First-principles data

| crystal | symmetry | functional | remark | result |
|---|---|---|---|---|
| CuTe2 | Pnnm | DFT (PBEsol) | - | unit cell volume (6 atoms) 142.8 Å³ |
| Al2InN3 | I-4m2 | PET-MAD-S 1.6 (machine-learned potential) | - | volume of the conventional unit cell 143.7 Å³; number of formula units Z 2 |
| W3MoTe8 | P-6m2 | rev-vdW-DF2 | - | unit-cell volume 348.2 Å³; number of formula units Z 1 |
| Zr8KN4Te8 | R-3m | r2SCAN meta-GGA | - | unit cell volume (hexagonal axes) 1605 Å³; number of formula units Z 3 |
| portlandite (CaH2O2) | - | SevenNet-0+D3(BJ) (machine-learned potential) | - | conventional cell volume (5 atoms) 52.97 Å³ |
| AlB5As6 | Amm2 | GFN1-xTB (tight binding) | - | volume of the conventional unit cell (Z = 2) 418.2 Å³; volume per atom 17.42 Å³ |
| SnK2H6 | P-3m1 | DFT (PBEsol) | - | unit-cell volume 124.1 Å³; number of formula units Z 1; volume per atom 13.79 Å³ |
| Ga5InN5As | P3m1 | r2SCAN meta-GGA | - | volume of the conventional unit cell 163.7 Å³; number of atoms in the cell 12; volume per atom 13.65 Å³ |
| TiHf | P-6m2 | r2SCAN meta-GGA | - | unit cell volume 39.98 Å³; number of formula units Z 1; volume per atom 19.99 Å³ |
| Cd2PdF6 | Cmce | r2SCAN+rVV10 | - | volume of the conventional unit cell (Z = 4) 465.1 Å³ |
| zinc-blende CdS | - | rVV10 | - | cell volume V (8 atoms) 208.1 Å³ |
| epsilon-FeSi | P213 | DFT (PBEsol) | - | unit cell volume 85.57 Å³; number of formula units Z 4 |
| WTaSrNaO6 | P4mm | r2SCAN meta-GGA | - | unit-cell volume (Z = 1) 124.4 Å³ |
| AlCaSi | P63/mmc | r2SCAN+rVV10 | - | unit cell volume 133.1 Å³; number of formula units Z 2 |
| SiC | P-6m2 | PET-OMAD-S (machine-learned potential) | - | unit-cell volume 43.42 Å³; number of formula units Z 2 |
| chalcopyrite CdGeAs2 | I-42d | PBE+D3(BJ) | - | unit cell volume (Z = 4) 403.3 Å³ |
| In | I4/mmm | rVV10 | - | cell volume (2 atoms) 56.65 Å³ |
| CuTe | R3m | r2SCAN+SOC | - | volume of the unit cell (hexagonal axes, Z = 9) 387.6 Å³ |
| SnHf2S6 | P-3m1 | r2SCAN+D3(BJ)+SOC | - | unit cell volume (Z = 1) 202.9 Å³ |
| BaSrZn3O5 | Amm2 | DFT (PBEsol) | - | conventional cell volume 290.5 Å³; number of atoms in the cell 20 |
| In4N2PSb | Cm | r2SCAN meta-GGA | - | conventional cell volume 355.3 Å³; number of atoms in the cell 16 |
| ReNiBi | F-43m | rSCAN | doubtful | cell volume V 227.7 Å³; number of formula units Z 4 |
| NiCoRu2Y8 | P422 | r2SCAN+rVV10 | - | unit cell volume 285.1 Å³; number of atoms in the cell 12 |
| AuCo3 | Pm-3m | PET-OMat-S (machine-learned potential) | - | unit-cell volume 50.64 Å³; number of atoms in the cell 4 |